With AMSET without the carriers' screening of phonons (r2SCAN's bands fitted to HSE06's, with spin-orbit coupling), we obtain for galena (lead monosulfide) an n-type carrier mobility at 900 K computed with AMSET of 53 cm² V⁻¹ s⁻¹, an AMSET power factor at 900 K and optimal electron doping of 12.1 μW/(cm K²), an n-type Seebeck coefficient S (10¹⁹ cm⁻³, 900 K, AMSET) of -247 μV K⁻¹, a zT_max (n-type, 900 K, assumed κ$_{lat}$) of 0.62, an AMSET electron mobility along the second-best axis at 900 K of 53 cm² V⁻¹ s⁻¹ and an electron POP scattering rate at 900 K (undoped crystal) of 181.2 per ps.